Calculated properties

When electrons as charge carriers in Sr3W2O9 (space group R-3c) is calculated with r2SCAN + spin-orbit coupling (remark: The electrons are so heavy that they may hop rather than move in bands, which the calculation assumes), the 300 K Seebeck coefficient when doped to 1e+18 carriers per cubic centimeter is -754 μV/K, the 300 K Seebeck coefficient when doped to 1e+19 carriers per cubic centimeter is -555 μV/K, the 300 K Seebeck coefficient when doped to 1e+20 carriers per cubic centimeter is -356 μV/K and the 300 K Seebeck coefficient when doped to 1e+21 carriers per cubic centimeter is -155 μV/K. We ran r2SCAN + spin-orbit coupling on holes in the valence band of orthorhombic CdP2 and found that its 300 K Seebeck coefficient when doped to 1e+18 carriers per cubic centimeter is 510 μV/K, its 300 K Seebeck coefficient when doped to 1e+19 carriers per cubic centimeter is 316 μV/K, its 300 K Seebeck coefficient when doped to 1e+20 carriers per cubic centimeter is 153 μV/K and its 300 K Seebeck coefficient when doped to 1e+21 carriers per cubic centimeter is 85 μV/K. When holes in the valence band of AuInS2 (space group P63/mmc) is calculated with r2SCAN + spin-orbit coupling (remark: The undoped crystal's own electrons and holes change the coefficient by 10 μV/K or more up to 10¹⁸ per cm³ at 900 K, and the second set's often at heavier doping and lower temperature too. Those values hang on the gap, and on giving electrons and holes the same relaxation time. r2SCAN usually makes a gap too narrow. HSE06 gives these bands a gap of 1.82 eV), the 300 K Seebeck coefficient when doped to 1e+18 carriers per cubic centimeter is 665 μV/K, the 300 K Seebeck coefficient when doped to 1e+19 carriers per cubic centimeter is 467 μV/K, the 300 K Seebeck coefficient when doped to 1e+20 carriers per cubic centimeter is 268 μV/K and the 300 K Seebeck coefficient when doped to 1e+21 carriers per cubic centimeter is 83 μV/K. When electrons as charge carriers in ScAl2F9 (space group P-3m1) is calculated with HSE06 + spin-orbit coupling (remark: The electrons are so heavy that they may hop rather than move in bands, which the calculation assumes), the 300 K Seebeck coefficient when doped to 1e+18 carriers per cubic centimeter is -879 μV/K, the 300 K Seebeck coefficient when doped to 1e+19 carriers per cubic centimeter is -680 μV/K, the 300 K Seebeck coefficient when doped to 1e+20 carriers per cubic centimeter is -482 μV/K and the 300 K Seebeck coefficient when doped to 1e+21 carriers per cubic centimeter is -283 μV/K. We ran r2SCAN+U + spin-orbit coupling on electrons as charge carriers in CdI2-type NiO2 (remark: The undoped crystal's own electrons and holes change the coefficient by 10 μV/K or more up to 10¹⁸ per cm³ at 900 K, and the second set's often at heavier doping and lower temperature too. Those values hang on the gap, and on giving electrons and holes the same relaxation time. HSE06 gives these bands a gap of 2.48 eV) and found that its 300 K Seebeck coefficient when doped to 1e+18 carriers per cubic centimeter is -633 μV/K, its 300 K Seebeck coefficient when doped to 1e+19 carriers per cubic centimeter is -436 μV/K, its 300 K Seebeck coefficient when doped to 1e+20 carriers per cubic centimeter is -243 μV/K and its 300 K Seebeck coefficient when doped to 1e+21 carriers per cubic centimeter is -89 μV/K. We ran r2SCAN + spin-orbit coupling on holes in the valence band of BaPt2S4 (space group P21/m) (remark: The undoped crystal's own electrons and holes change the coefficient by 10 μV/K or more up to 10¹⁸ per cm³ at 900 K, and the second set's often at heavier doping and lower temperature too. Those values hang on the gap, and on giving electrons and holes the same relaxation time. r2SCAN usually makes a gap too narrow. HSE06 gives these bands a gap of 2.12 eV) and found that its 300 K Seebeck coefficient when doped to 1e+18 carriers per cubic centimeter is 684 μV/K, its 300 K Seebeck coefficient when doped to 1e+19 carriers per cubic centimeter is 485 μV/K, its 300 K Seebeck coefficient when doped to 1e+20 carriers per cubic centimeter is 288 μV/K and its 300 K Seebeck coefficient when doped to 1e+21 carriers per cubic centimeter is 101 μV/K. When electrons as charge carriers in matlockite-type CaHBr is calculated with r2SCAN + spin-orbit coupling, the 300 K Seebeck coefficient when doped to 1e+18 carriers per cubic centimeter is -484 μV/K, the 300 K Seebeck coefficient when doped to 1e+19 carriers per cubic centimeter is -290 μV/K, the 300 K Seebeck coefficient when doped to 1e+20 carriers per cubic centimeter is -125 μV/K and the 300 K Seebeck coefficient when doped to 1e+21 carriers per cubic centimeter is -46 μV/K. When holes in AgCd2GaTe4 (space group I-42m) is calculated with HSE06 + spin-orbit coupling, the 300 K Seebeck coefficient when doped to 1e+18 carriers per cubic centimeter is 436 μV/K, the 300 K Seebeck coefficient when doped to 1e+19 carriers per cubic centimeter is 252 μV/K, the 300 K Seebeck coefficient when doped to 1e+20 carriers per cubic centimeter is 105 μV/K and the 300 K Seebeck coefficient when doped to 1e+21 carriers per cubic centimeter is 31 μV/K. We ran r2SCAN + spin-orbit coupling on holes in the valence band of CaMg2ZnF8 (space group Cmmm) and found that its 300 K Seebeck coefficient when doped to 1e+18 carriers per cubic centimeter is 810 μV/K, its 300 K Seebeck coefficient when doped to 1e+19 carriers per cubic centimeter is 611 μV/K, its 300 K Seebeck coefficient when doped to 1e+20 carriers per cubic centimeter is 413 μV/K and its 300 K Seebeck coefficient when doped to 1e+21 carriers per cubic centimeter is 214 μV/K. When electrons as charge carriers in AlSiTe (space group R-3m) is calculated with r2SCAN + spin-orbit coupling (remark: The undoped crystal's own electrons and holes change the coefficient by 10 μV/K or more up to 10¹⁸ per cm³ at 900 K, and the second set's often at heavier doping and lower temperature too. Those values hang on the gap, and on giving electrons and holes the same relaxation time. r2SCAN usually makes a gap too narrow. HSE06 gives these bands a gap of 1.44 eV), the 300 K Seebeck coefficient when doped to 1e+18 carriers per cubic centimeter is -595 μV/K, the 300 K Seebeck coefficient when doped to 1e+19 carriers per cubic centimeter is -397 μV/K, the 300 K Seebeck coefficient when doped to 1e+20 carriers per cubic centimeter is -206 μV/K and the 300 K Seebeck coefficient when doped to 1e+21 carriers per cubic centimeter is -70 μV/K. When electrons in Mg3Ga2Se6 (space group R3) is calculated with HSE06 + spin-orbit coupling, the 300 K Seebeck coefficient when doped to 1e+18 carriers per cubic centimeter is -314 μV/K, the 300 K Seebeck coefficient when doped to 1e+19 carriers per cubic centimeter is -137 μV/K and the 300 K Seebeck coefficient when doped to 1e+20 carriers per cubic centimeter is -38 μV/K. We ran r2SCAN + spin-orbit coupling on electrons as charge carriers in ZnGaAlTe2Se2 (space group P1) and found that its 300 K Seebeck coefficient when doped to 1e+18 carriers per cubic centimeter is -404 μV/K, its 300 K Seebeck coefficient when doped to 1e+19 carriers per cubic centimeter is -214 μV/K, its 300 K Seebeck coefficient when doped to 1e+20 carriers per cubic centimeter is -89 μV/K and its 300 K Seebeck coefficient when doped to 1e+21 carriers per cubic centimeter is -39 μV/K.